Calculated properties

Q: What does r²SCAN give for Au3Cu3In2 (space group Pmmm, No. 47)?
A: The unit cell volume is 129.6 Å³ and the number of formula units Z is 1.

Task: estimate the r²SCAN result for CsGaUO2(PO4)2 (space group P-1).
Answer: unit cell volume (Z = 2) 520.5 Å³

Task: estimate the r2SCAN+D4 result for I2Si (space group P-1, No. 2).
Answer: volume of the unit cell 484.2 Å³ and number of formula units Z 4

Task: estimate the r2SCAN+U+rVV10 result for FeAuBr4 (space group P-42c).
Answer: unit-cell volume (12 atoms) 364.2 Å³ and volume per atom 30.35 Å³

Task: estimate the MACE-MPA-0 (machine-learned potential) result for AlCd2In3O8 (space group R-3m, No. 166).
Answer: volume of the unit cell (hexagonal axes, 42 atoms) 566.5 Å³

Q: What does LDA give for Zn2Hg2SeTe3 (space group Pmm2)?
A: The unit cell volume (8 atoms) is 228.6 Å³.

Task: estimate the PBEsol result for SbSc2Se (space group R-3m, No. 166).
Answer: unit-cell volume (hexagonal axes) 263.4 Å³, number of formula units Z 3 and volume per atom 21.95 Å³

Q: What does PBEsol give for CN4Nb5 (space group R-3m, No. 166)?
A: The volume of the unit cell (hexagonal axes, Z = 3) is 318.3 Å³.

Task: estimate the PET-OMAD-S (machine-learned potential) result for CuAu-I ordered InGaAs2 (space group P-4m2).
Answer: unit-cell volume 101.7 Å³ and number of atoms in the cell 4

Task: estimate the r²SCAN result for Bi4Ni3Th3 (space group I-43d, No. 220).
Answer: unit-cell volume 941.2 Å³, number of formula units Z 4 and volume per atom 23.53 Å³

Task: estimate the PBE result for Ni2GeSi (space group Pmm2).
Answer: volume of the conventional unit cell 50.22 Å³ and number of formula units Z 1

Task: estimate the rVV10 result for Br4ICl3 (space group Imm2).
Answer: unit-cell volume (Z = 2) 488.3 Å³

Task: estimate the r2SCAN+D4 result for AsI3 (space group P6_3/mmc, No. 194).
Answer: cell volume V (8 atoms) 364.6 Å³ and volume per atom 45.58 Å³

Q: What does PBEsol give for AlGa3N4 (space group Pmm2)?
A: The volume of the unit cell is 89.17 Å³ and the number of atoms in the cell is 8.

Q: What does PBEsol give for As3BGa2 (space group P3m1, No. 156)?
A: The volume of the unit cell (6 atoms) is 117.6 Å³.

Q: What does r²SCAN give for B2Mn2Rh (space group Cmmm, No. 65)?
A: The cell volume V is 100.1 Å³ and the number of formula units Z is 2.